DFT results

At the GGA-PBE level, cubic Ag2 Mg1 Nd1 (space group Fm-3m) (remark: 4f moments left out) shows a magnetic moment of 0.00 μB/formula unit.